First-principles data

Q: What does r²SCAN give for the 99Ru Mössbauer spectrum of BaCoRuO5 (P-1)?
A: The mean isomer shift against Ru metal is 0.04 mm/s.

Q: What does r²SCAN give for the Mössbauer signal from 99Ru nuclei in Rb$_3$Ru$_2$O$_6$ (No. 146)?
A: The mean isomer shift against Ru metal is -0.11 mm/s.

Q: What does r²SCAN give for the 99Ru Mössbauer spectrum of Ru3AlSi2 (P4/mmm)?
A: The mean isomer shift against Ru metal is -0.43 mm/s.